First-principles data

Within optB88-vdW, B2 HfRu in Pm-3m is found to have a magnetic moment of 0.00 μB/atom.